Simulation summary

* LaZnSi in P-6m2, +1% biaxial strain in the (0001) plane: DFT (PBEsol) lowest zone-center optical phonon frequency (negative if imaginary) 113.3 cm⁻¹
* Al2ScZr5 in No. 55: r2SCAN meta-GGA mean atoms-in-molecules (AIM) basin volume for Sc 13.1 Å^3, mean atoms-in-molecules (AIM) basin volume for Zr 20.6 Å^3, mean atoms-in-molecules (AIM) basin volume for Al 25.7 Å^3
* FeLaSn2 in No. 2: r2SCAN meta-GGA worst-axis resistivity scaling figure of merit ρ0 × λ 58.9 ×10⁻¹⁶ Ω m²
* InAs1−xPx (x = 0.5)/InxGa1−xAs (x = 0.9375) heterojunction grown on InP0.9375Sb0.0625(110): HSE06 + SOC CBO (In0.9375Ga0.0625As relative to InAs0.5P0.5) -0.199 eV, VBO (InAs0.5P0.5 relative to In0.9375Ga0.0625As) -0.264 eV, calculated Eg(InAs0.5P0.5) 0.847 eV, calculated Eg(In0.9375Ga0.0625As) 0.385 eV
* C2Ca2Mn2N in No. 12: r2SCAN meta-GGA calculated band gap 0.0 eV
* scheelite-type SrZnF4 (001)/tetragonal Ca2ZnN2 (001) heterointerface: r2SCAN+rVV10 with HSE06 band edges VBO (SrZnF4 relative to Ca2ZnN2) -6.42 eV, CBO (SrZnF4 relative to Ca2ZnN2) -0.366 eV
* BiInS3 in Pnma, interstitial H: r2SCAN+rVV10 with HSE06 band edges (remark: further charges may be stable) E(+/-) - E_VBM 2.04 eV, E_CBM - E(+/-) 0.13 eV
* AgBr6LiPb2 in No. 146: DFT-LDA (remark: doubtful: it includes the strain energy of another functional's geometry) formation energy per atom -1.1 eV atom⁻¹
* Y2CF2 in P-3m1, at 300 K: r2SCAN meta-GGA a-axis lattice thermal conductivity of a single 100 nm grain 6.2 W/mK, intragranular κ_lat along the b axis (grain size 100 nm) 6.2 W/mK, c-axis lattice thermal conductivity of a single 100 nm grain 4.0 W/mK
* Ba3GaIn in No. 12: r2SCAN meta-GGA formation energy per atom -0.4 eV atom⁻¹
* AsLiRu in No. 129: HSE06 hybrid DFT calculated band gap 0.0 eV
* CuMg2Sc2 in No. 139, uniaxial strain ∥ [100]: -1%: SevenNet-0 (machine-learned potential) lowest zone-center optical phonon frequency (negative if imaginary) 94.65 cm⁻¹
* Pt2RhSc in No. 123, uniaxial strain ∥ [100]: +1%: HSE06 hybrid DFT lowest zone-center optical phonon frequency (negative if imaginary) 120.4 cm⁻¹
* F4Mn3O2 in No. 5: r2SCAN+U shifted to the HSE06 gap calculated absorption onset relative to the band gap 0.09 eV, lowest photon energy with direct absorption coefficient α_dir ≥ 10 μm⁻¹ 1.13 eV, direct optical absorption coefficient α at λ = 589 nm 28 per μm, photovoltaic efficiency limit of a 0.5 μm film from direct optical transitions 28.3 %
* BaIn in Pm-3m, (111) surface: r2SCAN meta-GGA electron work function 2.9 eV
* Al19CrO30 in P1: HSE06 hybrid DFT magnitude of the largest Cr magnetic moment within atomic spheres 2.42 μB
* BiCu2Y5 (001) surface in No. 140: r2SCAN meta-GGA electron work function 3.7 eV
* CaSe3Si in No. 221: DFT (PBEsol) (remark: without LO-TO splitting) highest phonon wavenumber at q = 0 (without LO–TO splitting) 227 cm⁻¹
* anticotunnite dimagnesium silicide: r2SCAN meta-GGA bulk modulus B0 60 GPa [experiment: Mg2Si (Fm-3m): bulk modulus = 55 GPa]
* Ca(OH)Cl (calcium chloride hydroxide) in No. 186, S atom occupying a Cl lattice site (SCl), at the allowed chemical potentials that minimize its formation energy: r2SCAN with HSE06 band edges (remark: further charges may be stable) E_form at the VBM (q = 0) 1.92 eV, E_form at the VBM (q = -1) 4.56 eV
* Mg3Pd3Sn in No. 65: r2SCAN meta-GGA worst-axis resistivity scaling figure of merit ρ0 × λ 20.3 ×10⁻¹⁶ Ω m²
* BiKO2 in No. 15: r2SCAN meta-GGA (remark: no self-trapped carrier was found) EST (electron) 0.00 eV
* AlAu3Sc4 in No. 166: r2SCAN meta-GGA EFG Vzz (Al) -0.87 ×10²¹ V/m², electric field gradient asymmetry η at the aluminum nucleus 0.00, magnitude of e²qQ/h at the Al site 3.09 MHz, highest nuclear quadrupole resonance frequency of aluminum 0.927 MHz
* Rh(SO4)F in P-1: r2SCAN + SOC (remark: The undoped crystal's own electrons and holes change the coefficient by 10 μV/K or more up to 10¹⁸ per cm³ at 900 K, and the second set's often at heavier doping and lower temperature too. Those values hang on the gap, and on giving electrons and holes the same relaxation time. r2SCAN usually makes a gap too narrow. HSE06 gives these bands a gap of 3.23 eV) undoped electrical conductivity over relaxation time at 900 K 0.0010 ×10¹⁸ per Ω m s